First-principles data

With DFT-r2SCAN, we obtain for orthorhombic phosphorus oxynitride [I212121] a largest shear thickness coupling k2 of 2.4 %, a largest clamped film e31f of 0.42 C/m² and a largest harvesting figure of 3.2 GPa.
With r2SCAN+rVV10 and r2SCAN, we obtain for hexagonal Na3Ca3AlSb4 (sodium calcium aluminum antimonide) [P63mc] a largest shear thickness coupling k2 of 3.9 %, a largest clamped film e31f of 0.46 C/m² and a largest harvesting figure of 1.4 GPa.
With r2SCAN+rVV10 and r2SCAN, we obtain for stannite-type Cu2ZnSiTe4 a largest shear thickness coupling k2 of 0.1 %, a largest clamped film e31f of 0.10 C/m² and a largest harvesting figure of 0.1 GPa.
With r2SCAN+rVV10 and r2SCAN, we obtain for cubic Au3VSe4 (gold vanadium selenide) [P-43m] a largest shear thickness coupling k2 of 3.7 %, a largest clamped film e31f of 0.28 C/m² and a largest harvesting figure of 0.88 GPa.
With r2SCAN+U and HSE06, we obtain for cubic ZnCoAl4O8 (zinc cobalt aluminum oxide) [F-43m] a largest shear thickness coupling k2 of 0.0 %, a largest clamped film e31f of 0.02 C/m² and a largest harvesting figure of 0.01 GPa.
With DFT-r2SCAN, we obtain for Cu2ZnSiTeS3 [Cm] a largest shear thickness coupling k2 of 0.2 %, a largest clamped film e31f of 0.08 C/m² and a largest harvesting figure of 0.1 GPa.
With r2SCAN+U and HSE06, we obtain for monoclinic calcium chromate(V) [C2] a largest shear thickness coupling k2 of 6.8 %, a largest clamped film e31f of 1.19 C/m² and a largest harvesting figure of 5.7 GPa.
Calculations on rhombohedral ordered ZnTe0.25Se0.75 [R3m] with r2SCAN+rVV10 and r2SCAN yield a largest shear thickness coupling k2 of 0.0 %, a largest clamped film e31f of 0.01 C/m² and a largest harvesting figure of 0 GPa.
With DFT-r2SCAN, we obtain for tetragonal Mg2ZnMoN4 (magnesium zinc molybdenum nitride) [I-42m] a largest shear thickness coupling k2 of 1.7 %, a largest clamped film e31f of 0.40 C/m² and a largest harvesting figure of 1.5 GPa.
With DFT-r2SCAN, we obtain for Ag3Sn2Si3P6 [I-43m] a largest shear thickness coupling k2 of 0.0 %, a largest clamped film e31f of 0.06 C/m² and a largest harvesting figure of 0 GPa.
With DFT-r2SCAN, we obtain for NaCaIrH6 [F-43m] a largest shear thickness coupling k2 of 0.2 %, a largest clamped film e31f of 0.07 C/m² and a largest harvesting figure of 0.06 GPa.
Calculations on rhombohedral Ag3VSe3S [R3m] with r2SCAN+rVV10 and r2SCAN yield a largest shear thickness coupling k2 of 3.1 %, a largest clamped film e31f of 0.17 C/m² and a largest harvesting figure of 0.46 GPa.
Calculations on hexagonal La3NiInS7 (lanthanum nickel indium sulfide) [P63] with r2SCAN and HSE06 yield a largest shear thickness coupling k2 of 5.7 %, a largest clamped film e31f of 0.59 C/m² and a largest harvesting figure of 2.1 GPa.
With DFT-r2SCAN, we obtain for orthorhombic CuBSeS [I212121] a largest shear thickness coupling k2 of 0.2 %, a largest clamped film e31f of 0.19 C/m² and a largest harvesting figure of 0.4 GPa.
Calculations on rhombohedral Mg2ZnMoO6 (magnesium zinc molybdenum oxide) [R3] with DFT-r2SCAN yield a largest shear thickness coupling k2 of 15.2 %, a largest clamped film e31f of 1.36 C/m² and a largest harvesting figure of 11.5 GPa.
With DFT-r2SCAN, we obtain for hexagonal Tb3WO6(BO3) [P63] a largest shear thickness coupling k2 of 4.8 %, a largest clamped film e31f of 0.66 C/m² and a largest harvesting figure of 3.3 GPa.
With r2SCAN+U and HSE06, we obtain for tetragonal CuFeTeO6 [P42nm] a largest shear thickness coupling k2 of 0.3 %, a largest clamped film e31f of 0.29 C/m² and a largest harvesting figure of 0.56 GPa.
With DFT-r2SCAN, we obtain for tetragonal Nd2AlO3N [I4mm] a largest shear thickness coupling k2 of 2.7 %, a largest clamped film e31f of 1.04 C/m² and a largest harvesting figure of 4.4 GPa.
With DFT-r2SCAN, we obtain for MgIn2GeO6 [R3] a largest shear thickness coupling k2 of 2.9 %, a largest clamped film e31f of 0.40 C/m² and a largest harvesting figure of 1.5 GPa.
Calculations on tetragonal ScZrMoO6 (scandium zirconium molybdenum oxide) [P42nm] with r2SCAN+U and HSE06 yield a largest shear thickness coupling k2 of 0.0 %, a largest clamped film e31f of 0.21 C/m² and a largest harvesting figure of 0.13 GPa.